Calculations on NiCuAl2 (No. 123) with DFT-r2SCAN yield a shear modulus of 77.8 GPa, a Young's modulus (Y) of 200 GPa, a transverse contraction ratio of 0.29, a ρ_calc of 5.96 g/cc, a bulk modulus of 157 GPa and a universal anisotropy index A^U of 1.9. With DFT-HSE06, we obtain for Mg2(PO4)(OH)·3H2O (P21/c) a theoretical energy band gap of 7.04 eV. Calculations on aluminum lutetium silicon oxynitride glass (Al0.56Lu0.33Si0.11O0.622N0.622) with r2SCAN+rVV10 (remark: a learned potential made the glass) yield a phonon heat capacity Cv(100 K) in the harmonic approximation of 0.144 J g⁻¹ K⁻¹, a phonon heat capacity Cv(150 K) in the harmonic approximation of 0.226 J g⁻¹ K⁻¹, a phonon heat capacity Cv(200 K) in the harmonic approximation of 0.298 J g⁻¹ K⁻¹, a phonon heat capacity Cv(250 K) in the harmonic approximation of 0.357 J g⁻¹ K⁻¹, a phonon heat capacity Cv(300 K) in the harmonic approximation of 0.403 J g⁻¹ K⁻¹ and a phonon heat capacity Cv(400 K) in the harmonic approximation of 0.465 J g⁻¹ K⁻¹. With r2SCAN+rVV10, we obtain for Ca3Br5Cl (No. 65) a mean atoms-in-molecules (AIM) basin volume for Ca of 13.7 Å^3, a mean atoms-in-molecules (AIM) basin volume for Br of 42.2 Å^3 and a mean atoms-in-molecules (AIM) basin volume for Cl of 36.5 Å^3. With DFT-r2SCAN, we obtain for the Mg–B complex (Mg_Si–B_C) in 4H-SiC (remark: B_C–Mg_Si can rearrange into a lower defect) a metastable transition level ε(+1/0) measured from the VBM of 0.02 eV and a metastable transition level ε(0/−1) measured from the VBM of 0.41 eV. Calculations on Pd2CuZn6 (No. 191) with DFT-r2SCAN yield a minimum Zn–Zn interatomic distance of 2.42 Å, a minimum Cu–Cu interatomic distance of 2.69 Å and a minimum Pd–Pd interatomic distance of 2.69 Å. With DFT-r2SCAN, we obtain for Pt2Au2ZrO5 (C2/m) an average volume per atom of 14.4 Å^3/atom. Calculations on HfCrAl4(001) (No. 51) (19.7 Å thick layer) with DFT-HSE06 yield a magnetization M of 0.44 Bohr magnetons per atom. Calculations on the (331) surface of RhPdAl2 (Fm-3m) with DFT-r2SCAN yield an electron work function of 4.68 eV. Calculations on PtSeO4 (No. 82) with MACE-MPA-0 (machine-learned potential) yield a lowest optical phonon frequency at Γ (imaginary shown as negative) of 142.0 cm-1. Calculations on NaBa2SbO (No. 123) with MACE-MPA-0+D3(BJ) (machine-learned potential) yield a G_VRH of 27.27 GPa, a Young's modulus E in the Hill approximation of 67.12 GPa, a C11 of 84.69 GPa, a C12 of 21.30 GPa, a C13 of 25.30 GPa and a C33 of 62.88 GPa. Calculations on the (100) surface of GdPtSb (F-43m) (ending in half a plane of Pt over GdSb, from the bulk band edges) with DFT-HSE06 yield a surface ionization potential (IP) of 3.92 eV.